Calculated properties

compound; space group; system; method; remark; C12 [GPa]
Mg3BN3; P4/mmm, No. 123; P = 10 GPa; r²SCAN; doubtful: two programs disagree under PBEsol; 53.67